At the r2SCAN level, Nb$_{6}$MnRh [No. 139] shows a net magnetic moment of 0.00 μB per formula unit.
At the r²SCAN+rVV10 level, Ti$_{10}$CuGa$_{2}$Sb$_{5}$ [No. 8] shows a magnetic moment of 0.00 μB per formula unit.